Computed values

| Crystal | Space group | System | Theory | Result |
|---|---|---|---|---|
| PdB5P7O26 | P2 | temperature: 300 | DFT-r2SCAN | lattice thermal conductivity in its best direction at 300 K by the Boltzmann equation in r2SCAN 17.27 W/(m K); mean lattice thermal conductivity with one isotope of each element at 300 K by the Boltzmann equation in r2SCAN 12.77 W/(m K); share of the heat-carrying phonons' scattering that is by four-phonon collisions at 300 K by the Boltzmann equation in r2SCAN 11.4 %; free path beyond which half of the heat is carried at 300 K by the Boltzmann equation in r2SCAN 23.7 nm; lattice thermal conductivity along a at 300 K by the Boltzmann equation in r2SCAN 15.35 W/(m K); lattice thermal conductivity along b at 300 K by the Boltzmann equation in r2SCAN 5.39 W/(m K) |
| beta-BeO | - | - | DFT-r2SCAN | lattice thermal conductivity in its best direction at 300 K by the Boltzmann equation in r2SCAN 296.65 W/(m K) |
| t-LaVO4 | - | temperature: 300 | DFT-r2SCAN | lattice thermal conductivity in its best direction at 300 K by the Boltzmann equation in r2SCAN 10.08 W/(m K); mean lattice thermal conductivity with one isotope of each element at 300 K by the Boltzmann equation in r2SCAN 8.10 W/(m K); share of the heat-carrying phonons' scattering that is by four-phonon collisions at 300 K by the Boltzmann equation in r2SCAN 7.6 %; free path beyond which half of the heat is carried at 300 K by the Boltzmann equation in r2SCAN 37.5 nm; lattice thermal conductivity along a at 300 K by the Boltzmann equation in r2SCAN 7.10 W/(m K); lattice thermal conductivity along b at 300 K by the Boltzmann equation in r2SCAN 7.10 W/(m K) |
| Cd4Te3Se | Pmm2 | - | r2SCAN+rVV10 | lattice thermal conductivity in its best direction at 300 K by the Boltzmann equation in r2SCAN 3.91 W/(m K) |
| Cd3Te2S | P3m1 | - | DFT-r2SCAN | lattice thermal conductivity in its best direction at 300 K by the Boltzmann equation in r2SCAN 3.77 W/(m K) |
| MgCd2Te3 | Imm2 | temperature: 300 | DFT-r2SCAN | lattice thermal conductivity in its best direction at 300 K by the Boltzmann equation in r2SCAN 5.31 W/(m K); mean lattice thermal conductivity with one isotope of each element at 300 K by the Boltzmann equation in r2SCAN 5.05 W/(m K); share of the heat-carrying phonons' scattering that is by four-phonon collisions at 300 K by the Boltzmann equation in r2SCAN 21.8 %; free path beyond which half of the heat is carried at 300 K by the Boltzmann equation in r2SCAN 193.0 nm; lattice thermal conductivity along a at 300 K by the Boltzmann equation in r2SCAN 5.31 W/(m K); lattice thermal conductivity along b at 300 K by the Boltzmann equation in r2SCAN 4.68 W/(m K) |
| MgO | Fm-3m | - | DFT-r2SCAN | lattice thermal conductivity in its best direction at 300 K by the Boltzmann equation in r2SCAN 58.16 W/(m K); rise in the lattice thermal conductivity in r2SCAN at 300 K with one isotope of each element 14.12 % |
| SrCa5O6 | C2/m | - | DFT-r2SCAN | lattice thermal conductivity in its best direction at 300 K by the Boltzmann equation in r2SCAN 9.55 W/(m K) |